{"compound": "orthorhombic Pd2Si (palladium silicide)", "space_group": "No. 62", "system": "neutral Si vacancy defect (v(Si)), silicon-rich environment", "method": "DFT (r2SCAN)", "E_form [eV]": 1.68}
{"compound": "hexagonal Ta3S4", "space_group": "No. 176", "method": "r2SCAN+rVV10", "mean atomic volume [Å³ per atom]": 18.9}
{"compound": "monoclinic La6ZnSe5", "space_group": "No. 12", "method": "r2SCAN+rVV10", "principal component of the electric field gradient at the zinc site [×10²¹ V/m²]": -0.32, "quadrupole asymmetry parameter for zinc": 0.18, "absolute value of eQV_zz/h at the zinc nucleus [MHz]": 0.943, "frequency of the uppermost Zn NQR line [MHz]": 0.281}
{"compound": "cubic V6SiSb", "space_group": "No. 200", "method": "DFT (r2SCAN)", "L* (CIELAB colour)": 82, "CIE a*": 2, "colour coordinate b*": 1, "CIE 1976 a,b chroma": 2}
{"compound": "rocksalt magnesium selenide", "space_group": "No. 225", "method": "DFT-LDA", "calculated band gap [eV]": 1.80, "experiment": "MgSe (zinc blende, F-43m): band gap 4.05 eV (300 K)"}
{"compound": "monoclinic Sc8As4S3", "space_group": "No. 12", "method": "DFT (r2SCAN)", "C46 [GPa]": 0.3}
{"compound": "rhombohedral ScZnAsO", "space_group": "No. 166", "method": "MACE-MPA-0 (machine-learned potential)", "Voigt–Reuss–Hill shear modulus [GPa]": 37.55, "Hill-averaged Young's modulus [GPa]": 99.42, "elastic stiffness constant C11 [GPa]": 145.4, "elastic stiffness constant C12 [GPa]": 80.27, "elastic stiffness constant C13 [GPa]": 68.37, "elastic stiffness constant C33 [GPa]": 125.8}
{"compound": "AgCuIn2Se4", "space_group": "I-4", "method": "r2SCAN+rVV10", "remark": "may be too low, without LO-TO splitting", "phonon cutoff frequency [1/cm]": 225}
{"compound": "monoclinic NaPS2", "space_group": "No. 15", "method": "DFT (PBEsol)", "formation energy per atom [eV atom⁻¹]": -0.59}
{"compound": "triclinic CsHg2MnCl8", "space_group": "No. 2", "method": "r2SCAN+U+rVV10", "magnitude of m_s(Mn) with SOC [Bohr magnetons]": 3.75}
{"compound": "orthorhombic C10H6OS2", "space_group": "No. 19", "method": "r2SCAN+rVV10", "electron occupation of the 3p subshell per sulfur atom": 3.8, "occupied S 3p band center relative to the valence band maximum [eV]": -3.90}
{"compound": "trigonal Ag2Zr(PO4)2", "space_group": "No. 147", "method": "DFT (r2SCAN)", "C15 [GPa]": 2.4}
{"compound": "rhombohedral Cr2VMoO6", "space_group": "No. 146", "system": "at 600 kelvin", "method": "r2SCAN+U", "frequency below which phonons contribute 50% of κ_L [1/cm]": 90, "frequency below which phonons contribute 90% of κ_L [1/cm]": 245}
{"compound": "cubic double perovskite barium bismuthate", "method": "HSE06+SOC", "intrinsic thermopower at room temperature with a scattering rate proportional to the density of states [μV K⁻¹]": -433, "intrinsic thermopower at 600 K with a scattering rate proportional to the density of states [μV K⁻¹]": -235, "intrinsic thermopower at 900 K with a scattering rate proportional to the density of states [μV K⁻¹]": -171}
{"compound": "trigonal Ba3OS2", "space_group": "No. 164", "method": "r2SCAN+rVV10", "B_0 [GPa]": 53}
{"compound": "orthorhombic La4SbS3", "space_group": "No. 47", "method": "r2SCAN+rVV10", "reflectance dip wavelength [nm]": 620, "reflectance at the dip [%]": 17}
{"compound": "monoclinic C3HClS3", "space_group": "No. 14", "method": "r2SCAN+rVV10", "shortest C–H bond length [Å]": 1.08, "nearest-neighbour C–C distance [Å]": 1.35, "shortest C–S bond length [Å]": 1.65, "shortest C–Cl bond length [Å]": 1.72}
{"compound": "InxGa1−xSb (x = 0.5625)/InxAl1−xSb (x = 0.625) heterojunction on In0.625Al0.375Sb(001)", "method": "HSE06+SOC", "band offset CBM(In0.625Al0.375Sb) − CBM(In0.5625Ga0.4375Sb) [eV]": 0.471, "band offset VBM(In0.5625Ga0.4375Sb) − VBM(In0.625Al0.375Sb) [eV]": 0.193, "calculated E_g(In0.5625Ga0.4375Sb) [eV]": 0.095, "calculated E_g(In0.625Al0.375Sb) [eV]": 0.759}
{"compound": "Sr9In3N2", "space_group": "P-3m1", "method": "DFT (r2SCAN)", "net magnetic moment μ [μ_B/atom]": 0.00}
{"compound": "trigonal HgInI", "space_group": "No. 156", "method": "r2SCAN+rVV10", "calculated band gap [eV]": 0.00}
{"compound": "rhombohedral Ti6TaIn", "space_group": "No. 166", "method": "DFT (r2SCAN)", "reflectivity for light of wavelength 450 nm [%]": 47, "reflectivity for light of wavelength 550 nm [%]": 48, "reflectivity for light of wavelength 633 nm [%]": 51, "reflectivity for light of wavelength 650 nm [%]": 51}
{"compound": "Al3PSb2", "space_group": "I-4m2", "method": "PET-OMat-S (machine-learned potential)", "mean atomic volume [Å³ per atom]": 26.8}
{"compound": "triclinic Hg2SiGePAs3", "space_group": "No. 1", "method": "r2SCAN+D3(BJ)-ATM", "mean atomic volume [Å³ per atom]": 23.6}
{"compound": "NaCl-type erbium phosphide", "system": "Al as a dilute alloying solute", "method": "DFT (r2SCAN)", "remark": "it replaces Er; with a chemical potential of -3.69 eV for the replaced atom", "solution enthalpy referenced to the pure solute element [eV]": 0.36}
{"compound": "monoclinic CuGaTeS", "space_group": "No. 9", "method": "HSE06+SOC", "Seebeck coefficient along the maximum-conductivity direction at zero doping and T = 900 K [μV K⁻¹]": -593, "thermoelectric power of the undoped crystal along its second-best conducting axis at 900 K [μV K⁻¹]": -578, "undoped Seebeck coefficient along the third-best conducting direction at 900 K [μV K⁻¹]": -456}
{"compound": "Ca2YSbO6", "space_group": "R3", "method": "DFT (r2SCAN)", "B_0 [GPa]": 143}
{"compound": "Rb2PdH4", "space_group": "P42/mnm", "system": "(100) surface, ending in H over Rb2PdH2", "method": "DFT (r2SCAN)", "surface energy γ [J m-2]": 0.21}
{"compound": "tetragonal ordered BeTe0.75Se0.25", "space_group": "No. 115", "system": "Te vacancy defect (v(Te)), Wyckoff 2f, x = 0.5, y = 0.5, z = 0.26, most favourable chemical potentials for this defect", "method": "r2SCAN with HSE06 band edges", "remark": "further charges may be stable", "E_f(q = +2, E_F = E_VBM) [eV]": 1.10, "E_f(q = +1, E_F = E_VBM) [eV]": 2.33, "E_f(q = 0, E_F = E_VBM) [eV]": 3.70}
{"compound": "hexagonal cadmium selenide", "system": "at 300 kelvin", "method": "r2SCAN+rVV10", "phonon thermal conductivity [W/(m·K)]": 5.3, "lattice thermal conductivity without isotope scattering [W/(m·K)]": 5.4, "lattice thermal conductivity at a grain size of 100 nm [W/(m·K)]": 3.0, "lattice component of thermal diffusivity [mm²/s]": 3.7, "heat capacity at constant volume (C_v) [MJ/(m³ K)]": 1.41, "heat-capacity-weighted mean anharmonic linewidth relative to frequency (%)": 2.7, "experiment": "thermal conductivity 9 W/(m K) (300 K, approximate)"}
{"compound": "TiO2-II", "space_group": "Pbcn", "system": "interstitial H, in the growth that favours it most", "method": "r2SCAN with HSE06 band edges", "remark": "further charges may be stable", "defect formation energy with E_F halfway between the VBM and CBM [eV]": -0.17}
{"compound": "HfVW", "space_group": "Imma", "system": "(103) surface", "method": "DFT (r2SCAN)", "vacuum work function [eV]": 3.85}
{"compound": "orthorhombic SrNb2O4", "space_group": "No. 57", "method": "r2SCAN+rVV10", "highest AO figure of merit for longitudinal acoustic waves [10⁻¹⁵ s³/kg]": 7.78, "maximum n⁷p²/(ρv) for Brillouin scattering [10⁻⁹ m² s/kg]": 128.1, "mean refractive index change per unit pressure [10⁻³ per GPa]": -3.08, "maximum stress-optic constant C [per TPa]": 11.3}